DFT results

At the r²SCAN+U level, Mo2MgO4 (Fd-3m) shows a unit cell volume (56 atoms) of 677.6 Å³.
According to r2SCAN, CsGaCl3 (Fm-3m) has a unit cell volume of 1159 Å³ and a number of formula units Z of 8.
According to SevenNet-l3i5 (machine-learned potential), alpha-BFO has a unit cell volume (hexagonal axes) of 388.1 Å³, a number of atoms in the cell of 30 and a volume per atom of 12.94 Å³.
At the r2SCAN level, Sn4PtCo (P4/mmm) shows a unit cell volume of 125.5 Å³ and a number of atoms in the cell of 6.
According to r2SCAN, MnLiAs (Fddd) has a unit cell volume of 865.9 Å³ and a number of atoms in the cell of 48.
According to LDA, InAgIrMg (F-43m) has a unit cell volume (Z = 4) of 262.7 Å³.
According to LDA, SnIr7 (Fm-3m) has a unit cell volume (32 atoms) of 463.7 Å³.
At the PET-MAD-S 1.6+D3(BJ) (machine-learned potential) level, AgCN (P6mm) (remark: doubtful: it relaxed to a cell whose proportions differ from the given one's by over 8%) shows a unit cell volume of 50.99 Å³ and a number of atoms in the cell of 3.
At the r2SCAN level, TaLiSiO5 (Cc) shows a unit cell volume (Z = 4) of 383.0 Å³.
At the PBEsol level, monoclinic wolframite-type copper(II) tungstate (P2/c) (remark: not the ground state) shows a unit cell volume of 128.3 Å³, a number of atoms in the cell of 12 and a volume per atom of 10.69 Å³.
According to r2SCAN, Al2Cu2SeS3 (C2) has a unit cell volume of 305.8 Å³ and a number of atoms in the cell of 16.
At the r2SCAN level, Co8Pd (I4/mmm) shows a unit cell volume of 204.3 Å³, a number of formula units Z of 2 and a volume per atom of 11.35 Å³.
According to HSE06, Tl5LiO8 (F-43m) has a unit cell volume of 822.6 Å³, a number of formula units Z of 4 and a volume per atom of 14.69 Å³.
According to SG4, beryllium carbide (Fm-3m) has a unit cell volume (12 atoms) of 79.91 Å³ and a volume per atom of 6.659 Å³.
According to HSE06, Ca2Nb2O7 (Fd-3m) has a unit cell volume of 1129 Å³ and a number of atoms in the cell of 88.
At the r2SCAN level, In5NP4 (Imm2) shows a unit cell volume (20 atoms) of 467.6 Å³.